DFT results

Within rVV10, MoN2F4 in P-1, no. 2 (uniaxial strain ∥ [100]: +1.6%, transverse dimensions constant) is found to have a lowest optical phonon at the zone centre (negative if imaginary) of 27.62 cm⁻¹.
Within the study of doping limits (r²SCAN, against HSE06's band edges), CsGaP in C2/m, no. 12 is found to have a p-type doping limit above the valence-band top of -0.59 eV, a n-type doping limit below the conduction-band bottom of 0.19 eV and a lower doping limit of -0.59 eV.